With CHGNet 0.3.0 (machine-learned potential), we obtain for SrPbTe2 in R-3m a unit cell volume (hexagonal axes) of 441.1 Å³ and a number of atoms in the cell of 12.